DFT results

r2SCAN run on trigonal Hg2LiRb3F9 [No. 164] finished: formation enthalpy = -2.3 eV atom⁻¹
r2SCAN run on tetragonal AgIrSrGe [No. 129] finished: formation enthalpy = -0.5 eV atom⁻¹
PBEsol run on tetragonal ZnAu2Sc3 [No. 123] finished: formation enthalpy = -0.7 eV atom⁻¹
r2SCAN run on rhombohedral AlSiCN [No. 160] finished: formation enthalpy = -0.9 eV atom⁻¹
PBEsol run on Ba3ScAlO6 [Cmmm] finished: formation enthalpy = -3.0 eV atom⁻¹
r2SCAN run on double perovskite CrCa2SbO6 finished: formation enthalpy = -2.6 eV atom⁻¹
LAK run on monoclinic BiCdP [No. 5] (remark: doubtful: it includes the strain energy of another functional's geometry) finished: formation enthalpy = 0.0 eV atom⁻¹
SevenNet-0 (machine-learned potential) run on ZnBi2O6 [P-31m] finished: formation enthalpy = -0.9 eV atom⁻¹
BEEF-vdW run on rhombohedral AgCo3Ir [No. 160] finished: formation enthalpy = 0.2 eV atom⁻¹
r2SCAN+rVV10 run on cubic Ba2PoMnO6 [No. 225] (remark: not the ground state; doubtful: it includes the strain energy of another functional's geometry) finished: formation enthalpy = -2.3 eV atom⁻¹
PBEsol run on rhombohedral AgGdO2 [No. 166] finished: formation enthalpy = -2.2 eV atom⁻¹
r2SCAN run on trigonal cobalt aluminide (CoAl) [No. 156] finished: formation enthalpy = -0.1 eV atom⁻¹ [observed: CoAl (Pm-3m): formation enthalpy -26.4 kcal/mol, or -0.572 eV/atom (298 K)]
r2SCAN run on rhombohedral Fe2CuIO6 [No. 146] finished: formation enthalpy = -0.9 eV atom⁻¹
r2SCAN run on tetragonal Pt9VZr2 [No. 123] finished: formation enthalpy = -0.9 eV atom⁻¹
r2SCAN run on Ti2Nb4Mo3 [P-3m1] finished: formation enthalpy = 0.0 eV atom⁻¹
r2SCAN run on rhombohedral ordered CdTe0.8S0.2 [No. 160] finished: formation enthalpy = -0.6 eV atom⁻¹